{"formula": "Cu4SnAs10", "sg": "R3m", "xc": "DFT (r2SCAN)", "unit-cell volume (hexagonal axes, 45 atoms) [Å³]": 1001}
{"formula": "U2Fe3Si", "sg": "P63/mmc", "xc": "MACE-MPA-0 (machine-learned potential)", "unit cell volume (12 atoms) [Å³]": 170.1}
{"formula": "Zn2SeTe", "sg": "P3m1", "xc": "SCAN", "cell volume [Å³]": 100.9, "number of atoms in the cell": 4}
{"formula": "Pb4V2O4(Se2O5)(SeO3)4", "sg": "Fdd2", "xc": "rev-vdW-DF2", "conventional cell volume [Å³]": 3992, "number of atoms in the cell": 264}